Calculated properties

According to optB88-vdW, a neutral vacant Au site (next to 12 Au) in cubic Au7Pt (Fm-3m, cubic) (cell size N_atoms = 32) has a density of states within about 0.4 eV of the Fermi energy of 0.324 states/eV per atom.

At the vdW-DF2 level, monoclinic PtVMo2Se8 (P2/m, monoclinic) (2 GPa) (remark: doubtful: the average over energy may be far from the value at the Fermi level itself, and can even change the other way) shows a density of states within about 0.4 eV of the Fermi energy of 0.694 states/eV per atom.

According to TM, NbCu2 (Fd-3m) (remark: doubtful: a missing or small moment may come from starting with too little spin, or none) has a density of states within about 0.4 eV of the Fermi energy of 1.341 states/eV per atom and a max. atomic spin moment m_s of 0.000 μB.

At the SCAN+rVV10 level, tetragonal GaRuV (I4mm, tetragonal) shows a density of states within about 0.4 eV of the Fermi energy of 0.585 states/eV per atom.

According to r²SCAN+D3(BJ), orthorhombic MoNbSe4 (Amm2, orthorhombic) has a density of states within about 0.4 eV of the Fermi energy of 0.394 states/eV per atom and an energy relative to the Pmmn ordering of 3.027 meV per atom.

According to HISS, monoclinic AgIrLa2 (P21/m, monoclinic) has a density of states within about 0.4 eV of the Fermi energy of 0.570 states/eV per atom.

At the PBEsol+SOC level, Ti2Al5Ag (Amm2) shows a density of states within about 0.4 eV of the Fermi energy of 0.562 states/eV per atom, a max. atomic spin moment m_s of 0.191 μB and a maximum magnitude of the site-projected orbital moment of 0.001 μB.

At the HSE06+D3(BJ) level, neutral antisite Te on the Se sublattice (site 4 of 9) in trigonal Pt4HfSe9Te (P3m1, trigonal) (cell size N_atoms = 45) shows a density of states within about 0.4 eV of the Fermi energy of 0.118 states/eV per atom.